Simulation summary

## ZrTi4Zn (P4/mmm)
DFT-r2SCAN results
stiffness matrix element C11: 184 GPa
stiffness matrix element C12: 48.0 GPa
stiffness matrix element C13: 99.1 GPa
stiffness matrix element C33: 133 GPa
stiffness matrix element C44: 70.3 GPa
stiffness matrix element C66: 21.5 GPa

## inverse spinel Zn2SnO4 (Imma), at 600 K
DFT-r2SCAN results
lattice component of thermal conductivity (κl): 6.0 W/(m K)
phonon thermal conductivity of the isotopically pure crystal: 6.0 W/(m K)
lattice contribution to the thermal conductivity with 100 nm grains: 3.9 W/(m K)
lattice thermal diffusivity αL: 1.8 mm²/s
constant-volume heat capacity: 3.35 MJ/(m³ K)
heat-capacity-weighted anharmonic linewidth (% of frequency): 4.8

## MgHfRh4Zn2 (P4/mmm)
DFT-PBEsol results
intrinsic resistivity at 300 K: 9.1 uOhm cm

## Na3AcBi2Se6 (C2/m)
r²SCAN+rVV10 results
shear modulus G: 22 GPa
elastic modulus (E): 56 GPa

## xilingolite (Pb3Bi2S6), at 300 K
r²SCAN+rVV10 results
frequency below which phonons contribute 50% of κL in 100 nm grains: 35 cm-1
frequency below which phonons contribute 90% of κL in 100 nm grains: 144 cm-1

## LaPd3Si (Imma)
DFT-r2SCAN results
energy width ΔE of the hyperbolic window: 0.00 eV
mean imaginary part of the interband dielectric function from 800 to 2500 nm: 34

## Ag5Zn4Ga (P4/mmm)
DFT-r2SCAN results
mean Bader effective charge QB of Ag: -0.29 e
mean Bader effective charge QB of Zn: 0.31 e
mean Bader effective charge QB of Ga: 0.19 e

## AsOCl (C2)
DFT-HSE06 results
calculated band-gap energy: 4.41 eV

## Sr2FeRhO6 (Fm-3m)
r²SCAN+U results
reflectivity (450 nm): 19 %
reflectivity (550 nm): 19 %
reflectivity (633 nm): 20 %
reflectivity (650 nm): 21 %

## Ti6O11(OH)2 (C2/m)
DFT-HSE06 results
high-frequency relative permittivity: 4.22
refr. index: 2.05
birefringence: 0.137
R (below Eg): 0.119
electronic polarizability: 31.4 Å³ per formula unit

## Ta3Rh4In (Pmma)
DFT-r2SCAN results
perceptual lightness L*: 78
a* coordinate in CIELAB color space: 2
yellowness (b*): 3
chroma (C*ab): 3

## Zn3O(SO4)2 (P21/m), electrons
HSE06 with spin–orbit coupling results
thermopower at 300 K for a doping level of 1e+18 cm⁻³: -393 uV/K
thermopower at 300 K for a doping level of 1e+19 cm⁻³: -203 uV/K
thermopower at 300 K for a doping level of 1e+20 cm⁻³: -63 uV/K

## Ba6Pd2PtAg (R3)
DFT-r2SCAN results
Ba 5p PDOS per atom integrated over occupied states: 6.0
band center ε_5p − EF of occupied Ba states: -14.18 eV
Pd 4d PDOS per atom integrated over occupied states: 9.7
band center ε_4d − EF of occupied Pd states: -2.67 eV
Pt 5d PDOS per atom integrated over occupied states: 9.5
band center ε_5d − EF of occupied Pt states: -2.95 eV

## Cs2Pd3PtSe6 (R-3m)
r²SCAN+rVV10 results
magnetic moment per atom: 0.00 μB per atom

## Tl2U2ZrSe6 (C2/m)
r²SCAN+rVV10 results
thallium 6s density of states at the Fermi energy per eV per thallium atom: 0.00
thallium 6p density of states at the Fermi energy per eV per thallium atom: 0.004
uranium 6d density of states at the Fermi energy per eV per uranium atom: 0.028
uranium 5f density of states at the Fermi energy per eV per uranium atom: 0.25
zirconium 4d density of states at the Fermi energy per eV per zirconium atom: 0.054
selenium 4p density of states at the Fermi energy per eV per selenium atom: 0.015

## V2Al3 (C2/m)
DFT-HSE06 results
ΔEf: -0.33 eV/atom

## In4Ge4O13F (F-43m)
r²SCAN, from the optical spectrum results
free-carrier plasma energy: 2.46 eV

## Ca2RhAs2 (C2/m)
DFT-r2SCAN results
calcium 3d density of states at the Fermi energy per eV per calcium atom: 0.18
rhodium 4d density of states at the Fermi energy per eV per rhodium atom: 0.66
arsenic 4s density of states at the Fermi energy per eV per arsenic atom: 0.012
arsenic 4p density of states at the Fermi energy per eV per arsenic atom: 0.40

## CeRh6Si4 (P-6m2)
DFT-r2SCAN results
mean Bader effective charge QB of Ce: 1.61 e
mean Bader effective charge QB of Rh: -0.70 e
mean Bader effective charge QB of Si: 0.65 e

## Ca2MgO3 (P-3m1), V_O, site 2d at 1/3 2/3 0.85, in the growth that favours it most
r²SCAN with HSE06 band edges results
remark: further charges may be stable
formation energy (charge +2, Fermi level at VBM): -5.28 eV
formation energy (charge +1, Fermi level at VBM): -2.76 eV
formation energy (charge 0, Fermi level at VBM): 1.20 eV

## HfZrTi2Si8 (Pm)
LAK results
electronic density of states near the Fermi level (within about 0.4 eV): 0.257 states/eV per atom

## Tl3RuBr7 (P1)
r²SCAN+rVV10 results
electron band mass: 2.10 m₀

## Pt4CoCuAl6 (I4/mmm), -1% biaxial strain in the (001) plane
DFT-PBEsol results
electronic density of states near the Fermi level (within about 0.4 eV): 0.358 states/eV per atom
strain energy: 1.108 meV atom⁻¹
⟨σ∥⟩ (tension positive): -1.264 GPa

## YTiP (P4/nmm)
DFT-r2SCAN results
remark: metallic, and in good metals electrons carry most of the heat
ratio of bulk modulus to shear modulus: 1.50
compressional wave velocity: 6.38 km s⁻¹
transverse wave speed cT: 3.79 km s⁻¹
mean acoustic wave velocity: 4.20 km s⁻¹
Debye temperature (ΘD): 469 K
theoretical minimum κL: 1.1 W/(m K)

## CrPt5As (P4/mmm), Pd_Pt (12-fold site), 1 in 20
DFT-PBEsol results
electronic density of states near the Fermi level (within about 0.4 eV): 0.757 states/eV per atom
spin polarisation in the vicinity of the Fermi level: 68.46 %
cell spin magnetic moment: 12.73 Bohr magnetons
largest atomic spin magnetic moment: 2.946 Bohr magnetons

## Ba3Cu2Ge4 (C2/m)
DFT-r2SCAN results
electric field gradient Vzz at Cu: 5.49 ×10²¹ V/m²
asymmetry parameter of the electric field gradient at Cu: 0.01
magnitude of e²qQ/h at the Cu site: 29.2 MHz
highest nuclear quadrupole resonance frequency of copper: 14.6 MHz

## Sr2NbN3 (C2/c), Sr_i
DFT-HSE06 results
remark: further charges may be stable
ε(+/2+) − Ev: 2.33 eV
Ec − ε(+/2+): 1.03 eV
ε(0/+) − Ev: 2.60 eV
Ec − ε(0/+): 0.76 eV

## K2Hf3O6(O2) (P2_1/m), (100) slab
DFT-r2SCAN results
VBM depth below vacuum: 3.84 eV

## Ti3Mo5 (Cmmm)
DFT-r2SCAN results
unit-cell edge length a: 6.309 Å
length of lattice vector b: 8.870 Å
length of lattice vector c: 4.481 Å
crystallographic density Dx: 8.256 g/cm^3
nearest-neighbor distance averaged over all atoms: 2.720 Å
shortest Mo nearest-neighbor distance: 2.718 Å

## Ba3HfF10 (Cmcm), F_i
r²SCAN with HSE06 band edges results
FWHM at 300 K of the luminescence from electron capture by a centre of charge 0: 0.67 eV

## Cs3LaI6 (P4_2/m)
r²SCAN+rVV10 results
Cs-projected mean phonon frequency: 47 cm-1
La-projected mean phonon frequency: 106 cm-1
I-projected mean phonon frequency: 61 cm-1

## RaSiP2 (C2/c)
r²SCANh results
ΔEf: -0.80 eV/atom